Simulation summary

Q: What does DFT (r2SCAN) give for TiIrNi2Ge2 (P4mm)?
A: The unit cell volume is 81.11 Å³ and the number of atoms in the cell is 6.

Q: What does PBE+U give for NaMn2SnF9 (C2/c)?
A: The volume of the unit cell (Z = 4) is 727.5 Å³.

Task: estimate the DFT (PBEsol) result for MgPb2Sn2S5 (#160).
Answer: unit-cell volume (hexagonal axes) 699.1 Å³ and number of formula units Z 3

Task: estimate the MACE-MPA-0 (machine-learned potential) result for RbLi4La (#191) (remark: doubtful: it relaxed to a cell whose proportions differ from the given one's by over 8%).
Answer: cell volume 221.3 Å³ and number of formula units Z 1